Computed values

| Formula | Space group | Case | Theory | Result |
|---|---|---|---|---|
| InGaAl₈As₄P₆ | Pm, #6 | +1.5% biaxial strain in the (001) plane | DFT-HSE06 | average volume per atom 22.3 Å^3/atom |
| Ca₄AuIn | C2/c, #15 | - | DFT-r2SCAN | Au 5d electron count per atom (filled states) 9.8; occupied Au 5d band center relative to the Fermi level -4.87 eV; In 5s electron count per atom (filled states) 1.7; occupied In 5s band center relative to the Fermi level -5.26 eV; In 5p electron count per atom (filled states) 3.7; occupied In 5p band center relative to the Fermi level -1.14 eV |
| Cs₂SeBr₂F₄ | I4/mmm, #139 | - | r²SCAN+rVV10 | electron DOS effective mass 6.0 m₀; CB effective density of states at 300 K 3.7e+20 per cm³; splitting between the lowest and second-lowest conduction bands 2.27 eV; effective hole mass 0.39 m₀; valence band DOS mass 8.2 m₀; Nv at 300 K 5.9e+20 per cm³ |
| CaY2O4 | Fd-3m | at 300 K | DFT-r2SCAN | frequency ω at which the normalized cumulative κL of 100 nm grains reaches 50% 88 cm^-1; frequency ω at which the normalized cumulative κL of 100 nm grains reaches 90% 237 cm^-1 |